First-principles data

Compound & Space group & Theory & Result \\
\hline
IrHf$_2$ & I4/mcm, tetragonal & PET-OMAD-S (machine-learned potential) & unit cell volume (Z = 4) 231.4 Å³; volume per atom 19.28 Å³ \\
cubic ZrCaF$_6$ & Fm-3m, cubic & r²SCAN & unit cell volume 621.3 Å³; number of formula units Z 4 \\
C$_9$H$_{10}$As$_2$ & P2$_1$, monoclinic & r²SCAN+D3(BJ) & unit cell volume (42 atoms) 479.9 Å³ \\
Mo2Ru3 & I4/mmm & MACE-MPA-0 (machine-learned potential) & unit cell volume (Z = 2) 150.5 Å³ \\
WV4 & I4/m & PET-OMAD-S (machine-learned potential) & unit cell volume 135.1 Å³; number of formula units Z 2 \\
HfTi2CN & Imm2 & HSE06 & unit cell volume (Z = 2) 126.1 Å³ \\
AlBiSc$_2$O$_6$ & R3, rhombohedral & MACE-MPA-0 (machine-learned potential) & unit cell volume (hexagonal axes) 368.0 Å³; number of formula units Z 3; volume per atom 12.27 Å³ \\
ordered Sn$_{0.25}$Ge$_{0.25}$Si$_{0.5}$O$_2$ & P1, triclinic & rigid-ion Morse (force field) & unit cell volume 199.9 Å³; number of atoms in the cell 12 \\